formula & space group & theory & result \\
\hline
CS$_2$ & P$\bar{3}$m1 & r2SCAN+D3(BJ) & unit cell volume (3 atoms) 42.42 Å³ \\
TiTa$_2$W$_3$N$_6$ & P3m1 & r2SCAN+D3(BJ) & cell volume 122.4 Å³; number of formula units Z 1 \\
Co3Si & Pmmn & GGA-PBEsol & volume of the unit cell (8 atoms) 82.27 Å³ \\
Al3Mo2Cu & P4/mmm & r2SCAN+SOC & volume of the conventional unit cell (Z = 1) 88.82 Å³ \\
Ba$_3$SiSe$_4$O & R3m & r2SCAN+D3(BJ)-ATM & unit cell volume (hexagonal axes, 27 atoms) 818.6 Å³ \\
Fe$_3$Co & Pmmn & PET-OMat-S (machine-learned potential) & cell volume (Z = 2) 84.46 Å³; volume per atom 10.56 Å³ \\
TaSiP2 & Amm2 & PET-OMAD-S (machine-learned potential) & unit cell volume 122.6 Å³; number of formula units Z 2; volume per atom 15.33 Å³ \\
PdO & F$\bar{4}$3m & MACE-MPA-0 (machine-learned potential) & unit cell volume 120.2 Å³; number of formula units Z 4 \\
In$_2$ZrSe$_3$ & P2$_1$/m & rev-vdW-DF2 & unit-cell volume 325.8 Å³; number of formula units Z 2; volume per atom 27.15 Å³ \\
Nb$_3$Ir$_2$Pt & P4/mmm & r²SCAN & unit-cell volume 95.76 Å³; number of formula units Z 1; volume per atom 15.96 Å³ \\
Hg$_4$ZnSe$_5$ & R3m & Stillinger-Weber (force field) & unit cell volume (hexagonal axes) 807.7 Å³; number of formula units Z 3 \\
Sr$_2$ZnN$_2$ & I4/mmm & r²SCAN & cell volume (10 atoms) 189.7 Å³; volume per atom 18.97 Å³ \\